Calculated properties

formula; space group; theory; result
TlLuS2; R-3m; r2SCAN+rVV10; "unit cell volume (hexagonal axes) 295.0 Å³; number of atoms in the cell 12"
Cu3AsTe4; I-42m; PET-OMat-S (machine-learned potential); "conventional cell volume 434.7 Å³; number of formula units Z 2"